InCl3 [C2/m] by r2SCANh -> cell volume 448.6 Å³, number of formula units Z 4, volume per atom 28.04 Å³
monoclinic Ca4N4ClF [No. 5] by PBEsol -> volume of the conventional unit cell (20 atoms) 311.0 Å³
monoclinic barium zirconium titanium oxide (Ba3ZrTi2O9) [No. 8] by r2SCAN+rVV10 -> unit cell volume (Z = 2) 399.6 Å³
tetragonal Sc-Zr-Cu compound ScZr2Cu [No. 99] by r2SCAN -> volume of the unit cell 81.60 Å³, number of formula units Z 1
orthorhombic mercury zinc telluride (HgZn3Te4) [No. 25] by PET-OMat-S (machine-learned potential) -> cell volume 249.8 Å³, number of formula units Z 1, volume per atom 31.22 Å³
Rb4PbPa3O12 [Im-3m] by r2SCAN -> unit-cell volume (Z = 2) 660.4 Å³, volume per atom 16.51 Å³
NaIn2GaI4 [P2/m] by PBEsol -> unit cell volume 290.3 Å³, number of formula units Z 1
hexagonal scandium oxide (Sc2O) [No. 186] by MS-B86bl -> cell volume (6 atoms) 95.73 Å³, volume per atom 15.96 Å³
rhombohedral GeSi7 [No. 146] by GFN1-xTB (tight binding) -> volume of the unit cell (hexagonal axes) 491.7 Å³, number of formula units Z 3
orthorhombic La-Ni-Zn compound La2Ni2Zn [No. 71] by r2SCAN -> unit cell volume 203.4 Å³, number of atoms in the cell 10, volume per atom 20.34 Å³
WTa3Se4Te4 [P3m1] by rVV10 -> unit-cell volume (Z = 1) 300.4 Å³
hexagonal sodium silver carbide (NaAgC2) [No. 187] by PET-OMat-S+D3(BJ) (machine-learned potential) -> unit-cell volume (Z = 1) 85.86 Å³, volume per atom 21.46 Å³
tetragonal lanthanum iron cobalt boride (LaFeCoB2) [No. 119] by HSEsol -> unit cell volume 129.7 Å³, number of atoms in the cell 10, volume per atom 12.97 Å³
orthorhombic BaLaCuS2Se [No. 63] by r2SCAN -> cell volume (24 atoms) 642.3 Å³
tetragonal Ba4SbTe2Br [No. 139] by r2SCAN+D3(BJ) -> unit cell volume (Z = 2) 680.0 Å³
tetragonal UGeSe [No. 139] by r2SCAN (remark: doubtful) -> cell volume V (Z = 4) 271.6 Å³, volume per atom 22.63 Å³
triclinic LiMn2(P2O7)2 [No. 1] by r2SCAN+U -> unit cell volume 248.8 Å³, number of atoms in the cell 21, volume per atom 11.85 Å³
monoclinic Cd2Ge2PSbAs2 [No. 5] by MS0 -> volume of the conventional unit cell 414.6 Å³, number of formula units Z 2
rhombohedral tantalum vanadium molybdenum oxide (TaV2MoO6) [No. 146] by r2SCAN+U -> conventional cell volume (hexagonal axes) 339.0 Å³, number of atoms in the cell 30
rhombohedral scandium aluminum fluoride (ScAlF6) [No. 148] by PET-MAD-S 1.6 (machine-learned potential) -> unit-cell volume (hexagonal axes) 316.7 Å³, number of formula units Z 3
cubic silver tin phosphide (Ag3Sn5P6) [No. 217] by r2SCANh -> unit cell volume (56 atoms) 1300 Å³
orthorhombic CuNi2(CN)3 [No. 36] by PBEsol -> conventional cell volume 385.2 Å³, number of atoms in the cell 36
cubic Nb-Pd compound Nb3Pd [No. 223] by PBEsol -> unit-cell volume 135.2 Å³, number of formula units Z 2
tetragonal MnCuCo2Pt2Ni2 [No. 123] by r2SCAN -> unit cell volume 200.1 Å³, number of atoms in the cell 16
monoclinic GeTeO5 [No. 14] by r2SCAN -> volume of the unit cell 291.5 Å³, number of atoms in the cell 28, volume per atom 10.41 Å³
rhombohedral lanthanum bismuth sulfide (La3BiS3) [No. 161] by r2SCAN+rVV10 -> unit-cell volume (hexagonal axes) 1105 Å³, number of formula units Z 6
tetragonal Ti-Cu compound Ti4Cu3 [No. 139] by r2SCAN -> unit cell volume 205.0 Å³, number of atoms in the cell 14
B2 AuY [Pm-3m] by LDA -> cell volume 43.29 Å³, number of atoms in the cell 2
monoclinic BiIn2O3F3 [No. 13] by r2SCAN+rVV10 -> unit cell volume (Z = 2) 246.1 Å³
TiRuIr6 [P4/mmm] by SCAN -> unit-cell volume 109.1 Å³, number of formula units Z 1, volume per atom 13.64 Å³
rhombohedral Ga4NPSb2 [No. 160] by MS2 -> unit cell volume (hexagonal axes, Z = 3) 520.8 Å³, volume per atom 21.70 Å³
NaAgO [F-43m] by WC -> unit-cell volume (12 atoms) 176.0 Å³